Simulation summary

Task: estimate the GLLB-SC result for NaCl-type SrTe ((110)-plane biaxial strain: +2.4%) (remark: doubtful).
Answer: effective mass of electrons 0.37 m_e

Task: estimate the WC result for ordered Al₀.₅In₀.₅N (space group R3̄m) (remark: doubtful).
Answer: effective mass of electrons 0.32 m_e

Task: estimate the r2SCAN meta-GGA result for Sb4Se5S (space group Pmn21).
Answer: effective mass of electrons 0.41 m_e

Q: What does GLLB-SC give for ordered Mg₀.₅Zn₀.₅S₀.₅Se₀.₅ (space group Pmm2) ((010)-plane biaxial strain: +0.8%)?
A: The effective mass of electrons is 0.22 m_e.

Task: estimate the r2SCAN+rVV10 result for thallium strontium hafnium sulfide (Tl₂SrHfS₄) (space group C2/c).
Answer: effective mass of electrons 1.10 m_e

Task: estimate the mBJ result for yttrium scandium indium nitride (YScInN₃) (space group P3m1).
Answer: effective mass of electrons 0.58 m_e

Q: What does DFT (PBEsol) give for ordered In₀.₅Ga₀.₅N (space group P3m1) ((0001)-plane biaxial strain: +2.4%) (remark: doubtful: the gap is so narrow that the bands may be inverted)?
A: The effective mass of electrons is 0.04 m_e.

Q: What does DFT (PBEsol) give for Cd2ZnTe3 (space group I-4m2)?
A: The effective mass of electrons is 0.06 m_e.